Calculated properties

Calculations on KRb2Ag3O6 [P2/m] with DFT-r2SCAN yield a conventional cell volume of 201.7 Å³ and a number of atoms in the cell of 12.